Calculations on LaAg₅Ba₂Se₅S (space group #8) with r2SCAN yield a shortest Ba–neighbor distance in the first coordination shell of 3.297 Å and a distance from Ba to its farthest first-shell neighbor of 3.365 Å.